Calculated properties

DFT-PBEsol predicts that orthorhombic BiGa2PO8 (space group No. 65) has a cell volume of 243.0 Å³ and a number of atoms in the cell of 24.
PBE+D3(BJ) gives monoclinic ZnSnO2 (space group No. 11) a unit cell volume of 120.4 Å³ and a number of atoms in the cell of 8.
DFT-PBEsol gives tetragonal ordered Y2NiAl0.75Ga0.25 (space group No. 139) a unit cell volume of 657.9 Å³ and a number of atoms in the cell of 32.
DFT (r2SCAN) predicts that Cu2NiSiO5 (space group C2/m) has a cell volume V (Z = 4) of 403.5 Å³.
DFT (r2SCAN) gives tetragonal NbLaSiH (space group No. 129) a unit cell volume (Z = 2) of 146.4 Å³.
DFT (r2SCAN) gives zinc-blende aluminium antimonide a unit cell volume (8 atoms) of 236.4 Å³ and a volume per atom of 29.55 Å³.
DFT-PBEsol predicts that monoclinic BaAs3 (space group No. 12) has a conventional cell volume of 433.0 Å³, a number of formula units Z of 4 and a volume per atom of 27.06 Å³.
DFT (r2SCAN) gives rhombohedral PtIr8Mn3B4 (space group No. 160) a conventional cell volume (hexagonal axes) of 601.0 Å³ and a number of atoms in the cell of 48.
SG4 predicts that monoclinic ZnPd5 (space group No. 12) has a unit cell volume (12 atoms) of 171.8 Å³.
DFT-PBEsol predicts that Na2CdSiSe4 (space group I-42m) has a volume of the conventional unit cell of 442.9 Å³, a number of atoms in the cell of 16 and a volume per atom of 27.68 Å³.
DFT (r2SCAN) gives hexagonal VTi2C (space group No. 194) a cell volume (Z = 2) of 106.2 Å³ and a volume per atom of 13.28 Å³.
DFT-PBE predicts that bcc metallic silver has a unit-cell volume of 36.02 Å³, a number of atoms in the cell of 2 and a volume per atom of 18.01 Å³.
hybrid DFT (HSE06) gives Pb4SSe3 (space group R-3m) a unit cell volume (hexagonal axes, 24 atoms) of 688.2 Å³.
WC gives monoclinic YLi3As2 (space group No. 12) a cell volume V (Z = 2) of 207.0 Å³.
rev-vdW-DF2 predicts that monoclinic SbAsO4 (space group No. 11) has a conventional cell volume (Z = 2) of 179.9 Å³ and a volume per atom of 14.99 Å³.
r²SCAN+SOC gives orthorhombic Y4CS2 (space group No. 65) a volume of the conventional unit cell of 317.8 Å³ and a number of atoms in the cell of 14.
DFT (r2SCAN) predicts that tetragonal potassium monoferrite (space group No. 122) has a conventional cell volume (Z = 4) of 249.4 Å³.
r²SCAN+rVV10 predicts that cubic ordered CsSr0.5Ca0.5Br3 (space group No. 225) has a volume of the conventional unit cell of 1546 Å³ and a number of atoms in the cell of 40.
DFT (LDA) predicts that monoclinic InScN2 (space group No. 12) has a unit cell volume of 186.5 Å³ and a number of formula units Z of 4.
hybrid DFT (HSE06) gives orthorhombic Al2SeO6 (space group No. 58) a conventional cell volume of 168.5 Å³ and a number of formula units Z of 2.
PBE+U predicts that monoclinic VCr2F6 (space group No. 5) has a unit-cell volume of 241.4 Å³ and a number of formula units Z of 2.
DFT (r2SCAN) predicts that orthorhombic FeWP (space group No. 62) has a unit-cell volume of 142.6 Å³ and a number of atoms in the cell of 12.
DFT-PBEsol predicts that InAlAsSb (space group R3m) has a unit-cell volume (hexagonal axes) of 342.5 Å³, a number of formula units Z of 3 and a volume per atom of 28.54 Å³.
PET-MAD-S 1.6 (machine-learned potential) predicts that tetragonal ordered Cd0.5Zn0.5S (space group No. 115) has a unit cell volume of 89.18 Å³ and a number of atoms in the cell of 4.
DFT (r2SCAN) gives orthorhombic PbPt2Ca2 (space group No. 43) a cell volume V (40 atoms) of 936.0 Å³ and a volume per atom of 23.40 Å³.
PET-MAD-S 1.6+D3(BJ) (machine-learned potential) gives orthorhombic ordered In0.6Al0.4As (space group No. 44) a cell volume V (20 atoms) of 513.2 Å³ and a volume per atom of 25.66 Å³.
SevenNet-l3i5 (machine-learned potential) gives cubic barium lead oxide a unit cell volume (5 atoms) of 82.74 Å³.
DFT (r2SCAN) predicts that orthorhombic Zn3PtLa (space group No. 63) has a cell volume V (Z = 4) of 388.6 Å³.
DFT (r2SCAN) predicts that tetragonal PbPd2Sr5 (space group No. 140) has a unit cell volume of 1082 Å³ and a number of formula units Z of 4.
r²SCAN+rVV10 gives monoclinic ordered KTl2LaSe0.25S2.75 (space group No. 6) a unit-cell volume of 871.4 Å³, a number of atoms in the cell of 28 and a volume per atom of 31.12 Å³.
DFT-PBE predicts that trigonal NbAlTe2 (space group No. 164) has a unit cell volume of 96.34 Å³ and a number of formula units Z of 1.
DFT (r2SCAN) predicts that tetragonal AuRuLa2 (space group No. 123) has a unit-cell volume of 98.16 Å³, a number of formula units Z of 1 and a volume per atom of 24.54 Å³.